{"formula": "double perovskite TiMnLa2O6", "xc": "r²SCAN+U", "computed E_g [eV]": 2.23}
{"formula": "Sn2Al3NiCa3", "sg": "P-62m", "xc": "DFT (r2SCAN)", "V_zz at the Ca nucleus [×10²¹ V/m²]": -0.87, "asymmetry parameter η of the Ca EFG tensor": 0.15, "absolute value of the nuclear quadrupole coupling constant of calcium [MHz]": 0.856, "frequency of the uppermost Ca NQR line [MHz]": 0.183, "V_zz at the Ni nucleus [×10²¹ V/m²]": 3.33, "asymmetry parameter η of the Ni EFG tensor": 0.00}